First-principles data

## Ca$_{3}$In$_{2}$O$_{6}$ [Pbam]
r2SCAN results
conventional cell volume (Z = 4): 583.0 Å³

## dysprosium orthovanadate [Pbcn]
r2SCAN results
unit cell volume: 291.6 Å³
number of formula units Z: 4
volume per atom: 12.15 Å³

## Ba$_{2}$Sr$_{2}$Au$_{3}$ [I2$_{1}$3]
r²SCAN+rVV10 results
cell volume V (28 atoms): 931.6 Å³

## BGSe [Pc]
r²SCANh results
unit cell volume: 643.7 Å³
number of formula units Z: 2

## Nb$_{5}$P$_{6}$ [P6$_{3}$/mcm]
PBEsol results
unit-cell volume (Z = 2): 360.4 Å³

## Sc3NiRu2Ga3 [P-62m]
r2SCAN results
unit cell volume (Z = 1): 145.0 Å³

## BaIr3Ge2 [P6/mmm]
r2SCAN results
volume of the conventional unit cell (6 atoms): 110.3 Å³

## K3NiOs2O9 [P-3m1]
r²SCAN+U results
volume of the unit cell: 179.7 Å³
number of atoms in the cell: 15

## Co$_{2}$HfSi$_{2}$ [I4/mmm]
HISS results
unit cell volume (10 atoms): 127.8 Å³
volume per atom: 12.78 Å³

## Cs2Sb [Pnma]
HSEsol results
volume of the conventional unit cell: 1125 Å³
number of formula units Z: 8

## NaLiTa$_{2}$Se$_{6}$ [Cmmm]
MACE-MPA-0 (machine-learned potential) results
unit cell volume: 480.9 Å³
number of formula units Z: 2

## orthorhombic perovskite lanthanum yttriate
r2SCAN results
unit cell volume: 305.5 Å³
number of formula units Z: 4